CsAgBr₂I in I4/mmm; GAM; unit cell volume (Z = 4): 786.5 Å³
Ag₅Al₂ in I4/mmm; r²SCAN; cell volume (14 atoms): 232.1 Å³